Computed values

[DFT-r2SCAN] intermetallic Rh3Pt in I4/mmm, #139: conventional cell volume (Z = 2) = 112.8 Å³, volume per atom = 14.10 Å³
[PET-OMAD-S (machine-learned potential)] intermetallic LaYAl2 in I4/mmm, #139: cell volume V = 194.6 Å³, number of formula units Z = 2, volume per atom = 24.32 Å³
[DFT-r2SCAN] intermetallic TiWPtCu in Pmmm, #47: conventional cell volume = 57.84 Å³, number of atoms in the cell = 4, volume per atom = 14.46 Å³
[PBE+U] Ba2MnCu2O5 (barium manganese copper oxide) in Cmmm, #65: conventional cell volume = 318.6 Å³, number of formula units Z = 2
[DFT-PBEsol] zinc-blende ZnS in F-43m: unit cell volume = 153.5 Å³, number of atoms in the cell = 8
[DFT-r2SCAN] half-Heusler NiYSb: unit cell volume (Z = 4) = 253.8 Å³
[DFT-PBEsol] Ga3As2Sb in Imm2, #44: cell volume = 297.3 Å³, number of atoms in the cell = 12, volume per atom = 24.77 Å³
[DFT-r2SCAN] Hf3Sc2YC5N in P1, #1: conventional cell volume (Z = 1) = 155.7 Å³
[DFT-PBEsol] InGa4AlN6 in P3: conventional cell volume = 141.8 Å³, number of formula units Z = 1
[DFT-PBEsol] HfSiO4 (hafnium silicate) in F-43m, #216: cell volume = 560.8 Å³, number of atoms in the cell = 24
[MACE-MPA-0 (machine-learned potential)] Mo5Re in C2/m: unit-cell volume = 186.2 Å³, number of formula units Z = 2, volume per atom = 15.52 Å³
[r²SCAN+rVV10] Li2TiWO6 (lithium titanium tungsten oxide) in P4/m, #83: volume of the conventional unit cell (10 atoms) = 104.8 Å³, volume per atom = 10.48 Å³